Simulation summary

Formula; Symmetry; Method; r2SCAN mean spin splitting at E_F [meV]
In2Ta3S6; Amm2; r²SCAN with spin-orbit coupling; 123
Nb2Pt3Sn3; R3m; r²SCAN with spin-orbit coupling; 75
SrAu3Ge; I4mm; r²SCAN with spin-orbit coupling; 182